Simulation summary

Calculations on PtPd2Cu9 (P4/mmm) with PET-OMat-S (machine-learned potential) yield a cell volume (12 atoms) of 153.5 Å³ and a volume per atom of 12.79 Å³. Calculations on Na$_{3}$V$_{6}$N$_{11}$ (No. 100) with SevenNet-l3i5+D3(BJ) (machine-learned potential) yield a cell volume of 535.2 Å³ and a number of formula units Z of 2. With GGA-PBE, we obtain for ordered InP$_{0.75}$As$_{0.25}$ (No. 166) a cell volume (hexagonal axes) of 535.6 Å³, a number of atoms in the cell of 24 and a volume per atom of 22.32 Å³. With PET-OMAD-S (machine-learned potential), we obtain for BaTeBr (Immm) a cell volume (Z = 4) of 441.7 Å³. Calculations on LuIn (No. 123) with HSE yield a cell volume of 50.41 Å³, a number of atoms in the cell of 2 and a volume per atom of 25.20 Å³. Calculations on Ag$_{4}$P$_{3}$ (No. 2) with r²SCAN+rVV10 yield a cell volume (56 atoms) of 1024 Å³ and a volume per atom of 18.28 Å³. Calculations on Al$_{3}$N$_{2}$P (No. 44) with GGA-PBE yield a cell volume of 160.0 Å³, a number of formula units Z of 2 and a volume per atom of 13.33 Å³. Calculations on CsTlAgBr$_{3}$ (No. 11) with r²SCAN+rVV10 yield a cell volume (12 atoms) of 449.9 Å³. With r²SCAN, we obtain for CrRuAs$_{2}$ (No. 31) a cell volume of 124.6 Å³ and a number of atoms in the cell of 8. With r²SCAN+D3(BJ), we obtain for Au$_{2}$Zn$_{3}$ (No. 164) a cell volume of 84.28 Å³ and a number of formula units Z of 1. Calculations on fcc gold with GGA-PBEsol yield a cell volume (4 atoms) of 67.87 Å³. With GGA-PBE, we obtain for SrMg$_{2}$Co$_{9}$ (No. 194) a cell volume of 335.8 Å³, a number of atoms in the cell of 24 and a volume per atom of 13.99 Å³. Calculations on Co$_{3}$IrC (No. 221) with PET-OMat-S (machine-learned potential) yield a cell volume (Z = 1) of 53.94 Å³ and a volume per atom of 10.79 Å³. Calculations on cubic YOH (No. 216) with vdW-DF3-opt1 yield a cell volume of 145.1 Å³ and a number of atoms in the cell of 12. With r²SCAN, we obtain for ZnSeBr$_{4}$ (No. 82) a cell volume (Z = 2) of 364.3 Å³. Calculations on zinc oxide (ZnO) (No. 216) with GGA-PBEsol yield a cell volume (Z = 4) of 94.21 Å³. Calculations on HAlSeO5 (C2/c) with HSE yield a cell volume of 339.6 Å³ and a number of formula units Z of 4. With GGA-PBE, we obtain for CuGaS2 (R3m) a cell volume (hexagonal axes, 12 atoms) of 214.4 Å³ and a volume per atom of 17.86 Å³. Calculations on TiTa$_{3}$N$_{6}$ (No. 206) with r²SCAN yield a cell volume of 911.2 Å³ and a number of formula units Z of 8. With r²SCAN+rVV10, we obtain for CaCd$_{2}$Sb$_{2}$ (No. 164) a cell volume of 142.1 Å³ and a number of atoms in the cell of 5. Calculations on LuScB$_{4}$ (No. 47) with HISS yield a cell volume (6 atoms) of 63.12 Å³ and a volume per atom of 10.52 Å³. Calculations on AgSbS2 (P4mm) with PBEsol+D3 yield a cell volume (4 atoms) of 82.47 Å³ and a volume per atom of 20.62 Å³. With HSE, we obtain for TiNbSi$_{2}$As$_{2}$ (No. 99) a cell volume (Z = 1) of 93.98 Å³. Calculations on Lu$_{2}$NiIr (No. 225) with r²SCAN yield a cell volume of 290.2 Å³ and a number of formula units Z of 4.